Task: estimate the DFT (r2SCAN) result for Ag2CuGeTe4 (space group No. 121).
Answer: volume of the conventional unit cell 469.0 Å³ and number of atoms in the cell 16

Task: estimate the DFT-PBE result for AgIn2Sn (space group No. 164).
Answer: volume of the conventional unit cell 99.43 Å³ and number of atoms in the cell 4

Q: What does DFT (r2SCAN) give for La4N2O (space group No. 139)?
A: The volume of the conventional unit cell (Z = 2) is 288.3 Å³.

Task: estimate the WC result for Ba2Fe4S3Se3 (space group Amm2) (remark: doubtful).
Answer: volume of the conventional unit cell 481.9 Å³ and number of formula units Z 2